According to r²SCAN+U+rVV10, NiAgK$_2$Br$_6$ (space group No. 87) has a ħω_p of 0.75 eV, a square root of the mean-square Fermi velocity of 2.39 ×10⁵ m/s, a product of resistivity and mean free path of 230 ×10⁻¹⁶ Ω m², a lowest free-carrier plasma energy of 0.74 eV, a Drude plasma energy (maximum over directions) of 0.75 eV and a figure of merit ρλ along the optimal transport axis of 201 ×10⁻¹⁶ Ω m².
At the r2SCAN meta-GGA level, Fe2CoGaN (space group P4/mmm) shows a ħω_p of 3.25 eV, a square root of the mean-square Fermi velocity of 2.78 ×10⁵ m/s, a product of resistivity and mean free path of 15.4 ×10⁻¹⁶ Ω m², a lowest free-carrier plasma energy of 2.77 eV, a Drude plasma energy (maximum over directions) of 3.47 eV and a figure of merit ρλ along the optimal transport axis of 13.3 ×10⁻¹⁶ Ω m².
According to r²SCAN+rVV10, InSr$_4$S$_5$ (space group No. 79) has a ħω_p of 1.53 eV, a square root of the mean-square Fermi velocity of 4.04 ×10⁵ m/s, a product of resistivity and mean free path of 85.8 ×10⁻¹⁶ Ω m², a lowest free-carrier plasma energy of 0.23 eV, a Drude plasma energy (maximum over directions) of 2.62 eV and a figure of merit ρλ along the optimal transport axis of 29.0 ×10⁻¹⁶ Ω m².
According to r2SCAN meta-GGA, AuCu$_2$Ni (space group No. 119) has a ħω_p of 6.01 eV, a square root of the mean-square Fermi velocity of 6.15 ×10⁵ m/s, a product of resistivity and mean free path of 8.65 ×10⁻¹⁶ Ω m², a lowest free-carrier plasma energy of 5.88 eV, a Drude plasma energy (maximum over directions) of 6.24 eV and a figure of merit ρλ along the optimal transport axis of 7.64 ×10⁻¹⁶ Ω m².
According to r2SCAN meta-GGA, LaCaSi (space group No. 62) has a ħω_p of 1.10 eV, a square root of the mean-square Fermi velocity of 2.25 ×10⁵ m/s, a product of resistivity and mean free path of 104 ×10⁻¹⁶ Ω m², a lowest free-carrier plasma energy of 0.70 eV, a Drude plasma energy (maximum over directions) of 1.30 eV and a figure of merit ρλ along the optimal transport axis of 81.6 ×10⁻¹⁶ Ω m².
At the r2SCAN meta-GGA level, Ga$_2$Rh$_4$Y$_3$ (space group No. 12) shows a ħω_p of 3.82 eV, a square root of the mean-square Fermi velocity of 4.70 ×10⁵ m/s, a product of resistivity and mean free path of 16.8 ×10⁻¹⁶ Ω m², a lowest free-carrier plasma energy of 3.11 eV, a Drude plasma energy (maximum over directions) of 4.70 eV and a figure of merit ρλ along the optimal transport axis of 12.2 ×10⁻¹⁶ Ω m².
According to r2SCAN meta-GGA, Ga$_3$CuCa$_4$ (space group No. 25) has a ħω_p of 3.63 eV, a square root of the mean-square Fermi velocity of 4.82 ×10⁵ m/s, a product of resistivity and mean free path of 19.5 ×10⁻¹⁶ Ω m², a lowest free-carrier plasma energy of 1.30 eV, a Drude plasma energy (maximum over directions) of 4.82 eV and a figure of merit ρλ along the optimal transport axis of 12.1 ×10⁻¹⁶ Ω m².
According to r2SCAN meta-GGA, GaRh$_3$La$_2$ (space group No. 166) has a ħω_p of 3.69 eV, a square root of the mean-square Fermi velocity of 5.11 ×10⁵ m/s, a product of resistivity and mean free path of 19.4 ×10⁻¹⁶ Ω m², a lowest free-carrier plasma energy of 3.50 eV, a Drude plasma energy (maximum over directions) of 4.03 eV and a figure of merit ρλ along the optimal transport axis of 16.8 ×10⁻¹⁶ Ω m².
According to r2SCAN meta-GGA, erbium cobalt boride (ErCo3B2) (space group P6/mmm) has a ħω_p of 3.50 eV, a square root of the mean-square Fermi velocity of 3.80 ×10⁵ m/s, a product of resistivity and mean free path of 16.9 ×10⁻¹⁶ Ω m², a lowest free-carrier plasma energy of 2.75 eV, a Drude plasma energy (maximum over directions) of 4.67 eV and a figure of merit ρλ along the optimal transport axis of 10.1 ×10⁻¹⁶ Ω m².
At the r2SCAN meta-GGA level, SnGa$_2$Zn$_2$ (space group No. 139) shows a ħω_p of 8.49 eV, a square root of the mean-square Fermi velocity of 13.1 ×10⁵ m/s, a product of resistivity and mean free path of 9.38 ×10⁻¹⁶ Ω m², a lowest free-carrier plasma energy of 7.14 eV, a Drude plasma energy (maximum over directions) of 9.10 eV and a figure of merit ρλ along the optimal transport axis of 8.52 ×10⁻¹⁶ Ω m².
According to r2SCAN meta-GGA, GaIr$_2$Ca$_2$Ge$_3$ (space group No. 8) has a ħω_p of 4.23 eV, a square root of the mean-square Fermi velocity of 5.85 ×10⁵ m/s, a product of resistivity and mean free path of 17.0 ×10⁻¹⁶ Ω m², a lowest free-carrier plasma energy of 3.33 eV, a Drude plasma energy (maximum over directions) of 5.55 eV and a figure of merit ρλ along the optimal transport axis of 10.5 ×10⁻¹⁶ Ω m².
At the r2SCAN meta-GGA level, Al$_4$PdFe$_3$ (space group No. 10) shows a ħω_p of 2.29 eV, a square root of the mean-square Fermi velocity of 2.68 ×10⁵ m/s, a product of resistivity and mean free path of 27.5 ×10⁻¹⁶ Ω m², a lowest free-carrier plasma energy of 2.01 eV, a Drude plasma energy (maximum over directions) of 2.52 eV and a figure of merit ρλ along the optimal transport axis of 24.0 ×10⁻¹⁶ Ω m².
According to r²SCAN+rVV10, Bi$_2$La$_6$SbTe$_3$ (space group No. 12) has a ħω_p of 3.53 eV, a square root of the mean-square Fermi velocity of 6.09 ×10⁵ m/s, a product of resistivity and mean free path of 24.9 ×10⁻¹⁶ Ω m², a lowest free-carrier plasma energy of 3.39 eV, a Drude plasma energy (maximum over directions) of 3.77 eV and a figure of merit ρλ along the optimal transport axis of 22.2 ×10⁻¹⁶ Ω m².
At the r2SCAN meta-GGA level, Mg3CuAg4 (space group I4/mmm) shows a ħω_p of 8.05 eV, a square root of the mean-square Fermi velocity of 12.2 ×10⁵ m/s, a product of resistivity and mean free path of 9.55 ×10⁻¹⁶ Ω m², a lowest free-carrier plasma energy of 8.00 eV, a Drude plasma energy (maximum over directions) of 8.07 eV and a figure of merit ρλ along the optimal transport axis of 9.40 ×10⁻¹⁶ Ω m².
According to r2SCAN meta-GGA, AuMgSb (space group No. 216) has a ħω_p of 2.59 eV, a square root of the mean-square Fermi velocity of 6.43 ×10⁵ m/s and a product of resistivity and mean free path of 51.6 ×10⁻¹⁶ Ω m².
At the r2SCAN meta-GGA level, Al$_2$Cu$_2$PdCoHf$_2$ (space group No. 115) shows a ħω_p of 2.59 eV, a square root of the mean-square Fermi velocity of 3.30 ×10⁵ m/s, a product of resistivity and mean free path of 27.9 ×10⁻¹⁶ Ω m², a lowest free-carrier plasma energy of 2.49 eV, a Drude plasma energy (maximum over directions) of 2.79 eV and a figure of merit ρλ along the optimal transport axis of 24.4 ×10⁻¹⁶ Ω m².